crystal, symmetry, functional, remark, result, experiment
Ba2LaGaTe5, P-1, r2SCAN + SOC, -, hole-band spin splitting 0.00 meV; valence-band spin-splitting constant 0.00 eV Å; spin splitting of the conduction band 0.00 meV; linear spin-splitting coefficient of the conduction band 0.00 eV Å, -
Os (osmium), P6_3/mmc, PBE0, -, bulk modulus B0 460 GPa, "bulk modulus 395 GPa (quasi-hydrostatic, helium pressure medium, high-pressure compression)"
amorphous (SiO2)0.711(BaO)0.258(Al2O3)0.031, -, r2SCAN+rVV10, a learned potential made the glass, 300 K min. thermal conductivity (Cahill-Pohl) 0.78 W m-1 K-1; Cahill-Pohl minimum thermal conductivity at high temperature 0.85 W m-1 K-1; vL 4.47 km/s; transverse sound velocity 2.58 km/s, -
Ba2LaInTe4, P2/m, HSE, -, theoretical electronic band gap 0.43 eV, -